* perovskite rubidium trifluoromanganate: SevenNet-0 (machine-learned potential) volume of the unit cell (5 atoms) 80.53 Å³, volume per atom 16.11 Å³
* AgCr4MnSe8 (F-43m): PET-OMat-S (machine-learned potential) volume of the unit cell (56 atoms) 1215 Å³, volume per atom 21.70 Å³
* NbSI₂ (C2): r2SCAN+D4 volume of the unit cell (Z = 4) 515.2 Å³
* TiHfSi (P63/mmc): DFT-PBE volume of the unit cell (Z = 2) 100.7 Å³, volume per atom 16.79 Å³
* PtCuAl (F-43m): DFT (LDA) volume of the unit cell (12 atoms) 179.5 Å³
* LiRa₂RuO₆ (Fm3̄m): DFT (r2SCAN) volume of the unit cell 555.2 Å³, number of atoms in the cell 40
* BaCaAg₂SeTeF₂ (Imm2): SevenNet-l3i5 (machine-learned potential) volume of the unit cell 726.2 Å³, number of atoms in the cell 32
* Y₂Pd₃GaGe₄ (P4̄m2): DFT (r2SCAN) volume of the unit cell 182.8 Å³, number of atoms in the cell 10
* Ba₃U₂VS₉ (P3̄m1): r2SCAN+rVV10 volume of the unit cell 382.5 Å³, number of formula units Z 1, volume per atom 25.50 Å³
* D022 TiAl3 (I4/mmm): DFT-PBE volume of the unit cell 127.4 Å³, number of atoms in the cell 8
* BaZrGa₆ (P4/mmm): PET-OMat-S (machine-learned potential) volume of the unit cell (Z = 1) 171.8 Å³, volume per atom 21.48 Å³
* LiCoF₄ (I4₁/amd): MACE-MPA-0 (machine-learned potential) volume of the unit cell (24 atoms) 300.3 Å³
* Sr₆V₅C₅F₁₂ (P4̄m2): DFT (r2SCAN) volume of the unit cell 785.7 Å³, number of formula units Z 2
* Li₈NiTa₇O₂₄ (P1): DFT (r2SCAN) volume of the unit cell (40 atoms) 397.6 Å³, volume per atom 9.940 Å³
* Ti2VGa (P4/mmm): DFT (r2SCAN) volume of the unit cell (Z = 1) 62.40 Å³
* PbSiSe₃ (P2₁/c): r2SCAN+rVV10 volume of the unit cell (20 atoms) 558.2 Å³
* Rb₂AgAsSe₄ (Fddd): r2SCAN+rVV10 volume of the unit cell (Z = 8) 2001 Å³, volume per atom 31.27 Å³
* Sr₄Sn₂Si₃Ge (Cm): PET-OMat-S (machine-learned potential) volume of the unit cell 553.4 Å³, number of formula units Z 2, volume per atom 27.67 Å³
* RbAuC₂ (P4/mmm): rSCAN volume of the unit cell 105.2 Å³, number of atoms in the cell 4
* IrNi (I4₁/amd): DFT-PBEsol volume of the unit cell 97.95 Å³, number of formula units Z 4
* K2PbSeSO8 (R3m): hybrid DFT (HSE06) volume of the unit cell (hexagonal axes) 587.2 Å³, number of atoms in the cell 39
* cubic Laves phase LuIr₂: PET-OMat (a learned potential that was trained on PBE), at its own relaxed structure and not DFT's volume of the unit cell 423.4 Å³, number of atoms in the cell 24
* Ir11Ni (P-6m2): SevenNet-l3i5 (machine-learned potential) volume of the unit cell 172.3 Å³, number of atoms in the cell 12, volume per atom 14.36 Å³
* Sr5Bi3 (P63/mcm): PET-OMat-S (machine-learned potential) volume of the unit cell (Z = 2) 630.0 Å³, volume per atom 39.37 Å³
* CsKAg4Cl4IBr (Pm): PET-OMat-S+D3(BJ) (machine-learned potential) (remark: doubtful: it relaxed to a cell whose proportions differ from the given one's by over 8%) volume of the unit cell (12 atoms) 351.8 Å³
* Na₂Ba₇Si₂S₇ (P31m): DFT (r2SCAN) volume of the unit cell 1126 Å³, number of atoms in the cell 36
* Cd₆S₅Te (C2): DFT-PBEsol volume of the unit cell 625.8 Å³, number of atoms in the cell 24
* CoPtNi₂Al₄ (I4/mmm): EAM (force field) volume of the unit cell 215.8 Å³, number of atoms in the cell 16
* C₅₀H₆₀N₄S₂ (P1̄): r2SCAN+D4 (remark: doubtful: the cell isn't fully relaxed) volume of the unit cell 1058 Å³, number of atoms in the cell 116
* Ba₂SbVO₆ (P4/mmm): PET-OMat-S (machine-learned potential) volume of the unit cell 140.5 Å³, number of atoms in the cell 10
* Nb3Mn2Ag (P4/mmm): DFT-PBEsol volume of the unit cell (Z = 1) 90.50 Å³, volume per atom 15.08 Å³
* K2Cu(SO4)2·6H2O (P21/c): r2SCAN+U+rVV10 volume of the unit cell 626.2 Å³, number of atoms in the cell 62